Simulation summary

* BiGa2Pd8 in C2/m: r2SCAN meta-GGA states at the Fermi level per eV per atom of its element (Pd 4d) 0.31, states at the Fermi level per eV per atom of its element (Ga 4s) 0.080, states at the Fermi level per eV per atom of its element (Ga 4p) 0.37, states at the Fermi level per eV per atom of its element (Bi 6s) 0.093, states at the Fermi level per eV per atom of its element (Bi 6p) 0.45
* ordered Ta0.5Nb0.5Si2 in C2/m: r2SCAN meta-GGA states at the Fermi level per eV per atom of its element (Ta 5d) 0.50, states at the Fermi level per eV per atom of its element (Nb 4d) 0.52, states at the Fermi level per eV per atom of its element (Si 3p) 0.12
* Ru4FeTi5 in P4/mmm: r2SCAN meta-GGA states at the Fermi level per eV per atom of its element (Ti 3d) 0.24, states at the Fermi level per eV per atom of its element (Fe 3d) 0.30, states at the Fermi level per eV per atom of its element (Ru 4d) 0.12
* Sr2CaSnO in P4/mmm: r²SCAN+rVV10 states at the Fermi level per eV per atom of its element (Sr 4d) 0.007, states at the Fermi level per eV per atom of its element (Ca 3d) 0.007, states at the Fermi level per eV per atom of its element (Sn 5s) 0.00, states at the Fermi level per eV per atom of its element (Sn 5p) 0.010, states at the Fermi level per eV per atom of its element (O 2p) 0.00
* Pd7Mg3P2 in Cmmm: r2SCAN meta-GGA states at the Fermi level per eV per atom of its element (Pd 4d) 0.23, states at the Fermi level per eV per atom of its element (P 3p) 0.56
* LaRhAuAl2 in P4/nmm: r2SCAN meta-GGA states at the Fermi level per eV per atom of its element (La 5d) 0.78, states at the Fermi level per eV per atom of its element (La 4f) 0.084, states at the Fermi level per eV per atom of its element (Rh 4d) 0.23, states at the Fermi level per eV per atom of its element (Au 5d) 0.086, states at the Fermi level per eV per atom of its element (Al 3p) 0.50
* SnIr5Mg2Si2 in P4/mbm: r2SCAN meta-GGA states at the Fermi level per eV per atom of its element (Ir 5d) 0.26, states at the Fermi level per eV per atom of its element (Sn 5s) 0.039, states at the Fermi level per eV per atom of its element (Sn 5p) 0.23, states at the Fermi level per eV per atom of its element (Si 3p) 0.11
* IrAg3Cl6F2 in C2/m: r2SCAN meta-GGA states at the Fermi level per eV per atom of its element (Ag 4d) 0.57, states at the Fermi level per eV per atom of its element (Ir 5d) 1.76, states at the Fermi level per eV per atom of its element (Cl 3p) 0.34, states at the Fermi level per eV per atom of its element (F 2p) 0.31
* AuAg3Ca in I4mm: r2SCAN meta-GGA states at the Fermi level per eV per atom of its element (Ca 3d) 0.39, states at the Fermi level per eV per atom of its element (Ag 4d) 0.047, states at the Fermi level per eV per atom of its element (Au 5d) 0.054
* Zr5Y in P-62m: r2SCAN meta-GGA states at the Fermi level per eV per atom of its element (Y 4d) 0.35, states at the Fermi level per eV per atom of its element (Zr 4d) 0.67
* In4PdIrSr2 in Amm2: r2SCAN meta-GGA states at the Fermi level per eV per atom of its element (Sr 4d) 0.32, states at the Fermi level per eV per atom of its element (Ir 5d) 0.56, states at the Fermi level per eV per atom of its element (Pd 4d) 0.12, states at the Fermi level per eV per atom of its element (In 5s) 0.055, states at the Fermi level per eV per atom of its element (In 5p) 0.40
* SnScLa2C in P4/mmm: r2SCAN meta-GGA states at the Fermi level per eV per atom of its element (La 5d) 0.78, states at the Fermi level per eV per atom of its element (La 4f) 0.076, states at the Fermi level per eV per atom of its element (Sc 3d) 1.07, states at the Fermi level per eV per atom of its element (Sn 5s) 0.017, states at the Fermi level per eV per atom of its element (Sn 5p) 0.087, states at the Fermi level per eV per atom of its element (C 2p) 0.10
* ordered Sr0.5Ca0.5Sn2 in F-43m: r2SCAN meta-GGA states at the Fermi level per eV per atom of its element (Sr 4d) 0.14, states at the Fermi level per eV per atom of its element (Ca 3d) 0.12, states at the Fermi level per eV per atom of its element (Sn 5s) 0.075, states at the Fermi level per eV per atom of its element (Sn 5p) 0.22
* Rh3Fe2Y2B4 in Fmmm: r2SCAN meta-GGA states at the Fermi level per eV per atom of its element (Y 4d) 0.58, states at the Fermi level per eV per atom of its element (Fe 3d) 0.46, states at the Fermi level per eV per atom of its element (Rh 4d) 0.29, states at the Fermi level per eV per atom of its element (B 2p) 0.19
* Au2RhMg8 in C2/m: r2SCAN meta-GGA states at the Fermi level per eV per atom of its element (Rh 4d) 0.42, states at the Fermi level per eV per atom of its element (Au 5d) 0.035
* InCu2Pd6 in C2/m: r2SCAN meta-GGA states at the Fermi level per eV per atom of its element (Pd 4d) 0.66, states at the Fermi level per eV per atom of its element (Cu 3d) 0.16, states at the Fermi level per eV per atom of its element (In 5s) 0.11, states at the Fermi level per eV per atom of its element (In 5p) 0.20
* plutonium (Pu) in P2_1/m: r2SCAN meta-GGA states at the Fermi level per eV per atom of its element (Pu 6d) 0.43, states at the Fermi level per eV per atom of its element (Pu 5f) 1.36
* Sr8Bi5Te in I-4: r²SCAN+rVV10 states at the Fermi level per eV per atom of its element (Sr 4d) 0.22, states at the Fermi level per eV per atom of its element (Bi 6s) 0.004, states at the Fermi level per eV per atom of its element (Bi 6p) 1.01, states at the Fermi level per eV per atom of its element (Te 5s) 0.004, states at the Fermi level per eV per atom of its element (Te 5p) 0.099
* ThMnRbS3 in Cmcm: r²SCAN+rVV10 states at the Fermi level per eV per atom of its element (Mn 3d) 0.55, states at the Fermi level per eV per atom of its element (Th 6d) 0.29, states at the Fermi level per eV per atom of its element (Th 5f) 0.20, states at the Fermi level per eV per atom of its element (S 3p) 0.020
* Sr2SbO2Te2 in C2/m: r²SCAN+rVV10 states at the Fermi level per eV per atom of its element (Sr 4d) 0.068, states at the Fermi level per eV per atom of its element (Sb 5s) 0.32, states at the Fermi level per eV per atom of its element (Sb 5p) 0.037, states at the Fermi level per eV per atom of its element (O 2p) 0.14, states at the Fermi level per eV per atom of its element (Te 5s) 0.009, states at the Fermi level per eV per atom of its element (Te 5p) 0.23
* La2Ni3 in Immm: r2SCAN meta-GGA states at the Fermi level per eV per atom of its element (La 5d) 0.56, states at the Fermi level per eV per atom of its element (La 4f) 0.064, states at the Fermi level per eV per atom of its element (Ni 3d) 0.31
* NaRu2P2 in I4/mmm: r2SCAN meta-GGA states at the Fermi level per eV per atom of its element (Ru 4d) 0.70, states at the Fermi level per eV per atom of its element (P 3p) 0.22
* Rh12MnCr3 in P4/mmm: r2SCAN meta-GGA states at the Fermi level per eV per atom of its element (Cr 3d) 0.90, states at the Fermi level per eV per atom of its element (Mn 3d) 0.55, states at the Fermi level per eV per atom of its element (Rh 4d) 1.01
* W4Hf9As in P6_3/mmc: r2SCAN meta-GGA states at the Fermi level per eV per atom of its element (Hf 5d) 0.53, states at the Fermi level per eV per atom of its element (W 5d) 0.46, states at the Fermi level per eV per atom of its element (As 4s) 0.010, states at the Fermi level per eV per atom of its element (As 4p) 0.041